{"formula": "CsCuS6", "sg": "P-1", "xc": "r²SCAN", "unit cell volume [Å³]": 838.7, "number of formula units Z": 4}
{"formula": "inverse perovskite Ba3PbO", "xc": "SevenNet-l3i5 (machine-learned potential)", "unit cell volume (5 atoms) [Å³]": 171.5}
{"formula": "HfReS2Se2", "sg": "P-3m1", "xc": "r2SCAN+rVV10", "remark": "doubtful", "unit cell volume [Å³]": 131.1, "number of atoms in the cell": 6}
{"formula": "Cs2RuClBr5", "sg": "I4mm", "xc": "PET-OMat-S (machine-learned potential)", "unit cell volume [Å³]": 652.6, "number of atoms in the cell": 18}
{"formula": "IrNi", "sg": "Pm-3m", "xc": "HSE", "cell volume V (2 atoms) [Å³]": 24.29, "volume per atom [Å³]": 12.14}
{"formula": "ScZrBBr2", "sg": "R3m", "xc": "rev-vdW-DF2", "cell volume (hexagonal axes, Z = 3) [Å³]": 316.8}
{"formula": "Ga2BiP", "sg": "I-42d", "xc": "r2SCAN+rVV10", "cell volume [Å³]": 400.0, "number of atoms in the cell": 16}
{"formula": "LaYNi4In2", "sg": "P-6m2", "xc": "r²SCAN", "conventional cell volume (8 atoms) [Å³]": 150.3, "volume per atom [Å³]": 18.79}
{"formula": "AlNbC2", "sg": "P4/mmm", "xc": "DFT-LDA", "cell volume V (4 atoms) [Å³]": 41.02}
{"formula": "Cu2InGaO4", "sg": "P-6m2", "xc": "GGA-PBEsol", "unit cell volume (16 atoms) [Å³]": 196.1}
{"formula": "Sr2ZrNbO6", "sg": "P4/mmm", "xc": "AM05", "volume of the unit cell (Z = 1) [Å³]": 135.9}
{"formula": "Ga2Al2NAsP2", "sg": "Pm", "xc": "PET-MAD-S 1.6 (machine-learned potential)", "cell volume (Z = 1) [Å³]": 147.7, "volume per atom [Å³]": 18.46}
{"formula": "In2Ga3AlSb6", "sg": "Pmm2", "xc": "PET-OMat-S (machine-learned potential)", "cell volume [Å³]": 385.8, "number of atoms in the cell": 12}
{"formula": "BeHg2O3", "sg": "Imm2", "xc": "MACE-MPA-0+D3(BJ) (machine-learned potential)", "unit cell volume (Z = 2) [Å³]": 157.4}
{"formula": "Cs4V2O3(SO4)4", "sg": "P-1", "xc": "r²SCAN", "volume of the conventional unit cell [Å³]": 1029, "number of atoms in the cell": 58, "volume per atom [Å³]": 17.74}
{"formula": "ZnNiSb2", "sg": "P-3m1", "xc": "PET-OMat-S (machine-learned potential)", "cell volume V (Z = 1) [Å³]": 80.91, "volume per atom [Å³]": 20.23}
{"formula": "Y2Zr3Ge4", "sg": "Pnma", "xc": "DFT-LDA", "conventional cell volume [Å³]": 714.6, "number of atoms in the cell": 36}
{"formula": "Pd6NiSn", "sg": "P4/mmm", "xc": "PET-OMat-S (machine-learned potential)", "unit cell volume (8 atoms) [Å³]": 123.0}
{"formula": "Sr4Al2PN", "sg": "Amm2", "xc": "GGA-PBE", "volume of the conventional unit cell (16 atoms) [Å³]": 469.4, "volume per atom [Å³]": 29.34}
{"formula": "TiN", "xc": "r²SCAN", "volume of the unit cell (Z = 4) [Å³]": 76.22}
{"formula": "NaAg2BiBr3Cl3", "sg": "P1", "xc": "DFT-LDA", "cell volume V (10 atoms) [Å³]": 259.0}
{"formula": "ZrMoN", "sg": "P31m", "xc": "PET-OMat-S (machine-learned potential)", "cell volume [Å³]": 125.4, "number of atoms in the cell": 9}
{"formula": "Ge5SSe4", "sg": "I4/m", "xc": "GGA-PBEsol", "conventional cell volume [Å³]": 419.0, "number of formula units Z": 2, "volume per atom [Å³]": 20.95}
{"formula": "La6Th2O8Te5", "sg": "I4/mmm", "xc": "r²SCAN", "volume of the unit cell (42 atoms) [Å³]": 940.0}
{"formula": "YInO3", "sg": "Pna21", "xc": "MACE-MPA-0 (machine-learned potential)", "unit cell volume [Å³]": 270.2, "number of atoms in the cell": 20}
{"formula": "In2Al2PAs3", "sg": "P-4m2", "xc": "PET-MAD-S 1.6+D3(BJ) (machine-learned potential)", "volume of the unit cell [Å³]": 196.3, "number of formula units Z": 1}
{"formula": "MgWO4", "sg": "Pbcn", "xc": "r²SCAN", "unit cell volume [Å³]": 270.5, "number of formula units Z": 4}
{"formula": "Zr3Mn2Au", "sg": "P4/mmm", "xc": "r²SCAN", "unit cell volume (Z = 1) [Å³]": 115.6, "volume per atom [Å³]": 19.27}
{"formula": "CdHgS2", "sg": "R3m", "xc": "PET-OMat-S (machine-learned potential)", "unit cell volume (hexagonal axes) [Å³]": 637.2, "number of formula units Z": 6}
{"formula": "MnCo2Zn", "sg": "Fm-3m", "xc": "r²SCAN", "volume of the unit cell (Z = 4) [Å³]": 187.7}
{"formula": "chalcopyrite ZnSiP2", "sg": "I-42d", "xc": "r²SCAN", "unit-cell volume (Z = 4) [Å³]": 302.7}
{"formula": "CuZr", "sg": "Cm", "xc": "MACE-MPA-0 (machine-learned potential)", "conventional cell volume [Å³]": 284.6, "number of formula units Z": 8, "volume per atom [Å³]": 17.79}